Computed values

formula & symmetry & functional & μ$_{h}$ (AMSET, 900 K) [cm²/Vs] & p-type PF_max (AMSET, 900 K) [μW/(cm K²)] & AMSET thermopower at 900 K for 10¹⁹ cm⁻³ hole doping [μV K⁻¹] & p-type zT_max at 900 K for an assumed κ$_{lat}$ & second-best-axis μ$_{p}$ at 900 K computed with AMSET [cm²/Vs] & 1/τ$_{POP}$ (holes, pure crystal, 900 K) [per ps] \\
\hline
In$_{2}$O(PO$_{4}$) & P$\bar{1}$, No. 2 & AMSET without the carriers' screening of phonons (r2SCAN's bands fitted to HSE06's, with spin-orbit coupling) & 0.0 & 1.0 & 592 & 0.09 & 0.0 & 1699.9 \\